Calculated properties

1. Fe2PdNi intermetallic [P4/mmm]: PBEsol net magnetisation 6.48 μB per formula unit
2. BaSe2S [P-421m]: r2SCAN+rVV10 net magnetisation 0.00 μB per formula unit
3. Pd4GaGe3 (palladium gallium germanide) [Cm]: r2SCAN net magnetisation 0.00 μB per formula unit
4. delafossite CuRhO2 [R-3m]: r2SCAN+rVV10 net magnetisation 0.00 μB per formula unit
5. KMnFeS3 (potassium manganese iron sulfide) [C2221]: r2SCAN net magnetisation 0.00 μB per formula unit
6. Fe3SnSi2 (iron tin silicide) [P6/mmm]: r2SCAN net magnetisation 0.00 μB per formula unit
7. Ag3Mn3VS8 (silver manganese vanadium sulfide) [R-3m]: r2SCAN net magnetisation 13.00 μB per formula unit
8. ZnFeO2 [P4/mmm]: HSE06 (remark: another spin order may be lower) net magnetisation 4.01 μB per formula unit
9. lithiotantite (Ta3LiO8): HSE06 net magnetisation 0.00 μB per formula unit
10. Li4BaAs2 [R-3m]: HSE06+D3 net magnetisation 0.00 μB per formula unit
11. SrMn2C2 (strontium manganese carbide) [I4/mmm]: PBEsol (remark: doubtful: it relaxed to a cell whose proportions differ from the given one's by over 8%; other calculations of this phase find no net moment) net magnetisation 1.71 μB per formula unit
12. IrPt8Ga7Sn8 intermetallic [F-43m]: r2SCAN net magnetisation 0.00 μB per formula unit